Simulation summary

Co2C (Pnnm) by HSE -> unit-cell volume 51.87 Å³, number of atoms in the cell 6
Ca4GeN4 (P21/c) by PET-OMat-S (machine-learned potential) -> volume of the unit cell 567.9 Å³, number of formula units Z 4, volume per atom 15.77 Å³
In2GaN3 (Cmc21) by PET-MAD-S 1.6 (machine-learned potential) -> unit cell volume (24 atoms) 337.1 Å³
rutile VO2 (P4_2/mnm) by PET-OMat-S (machine-learned potential) -> volume of the conventional unit cell (Z = 2) 61.81 Å³, volume per atom 10.30 Å³